DFT results

r2SCAN gives matlockite-type barium fluorochloride (BaClF) (space group P4/nmm, no. 129) an isochoric heat capacity (50 K) of 24.6 J/(mol K), an isochoric heat capacity (100 K) of 50.1 J/(mol K), an isochoric heat capacity (200 K) of 66.6 J/(mol K), an isochoric heat capacity (298 K) of 70.8 J/(mol K), an isochoric heat capacity (600 K) of 73.8 J/(mol K) and an isochoric heat capacity (1000 K) of 74.4 J/(mol K).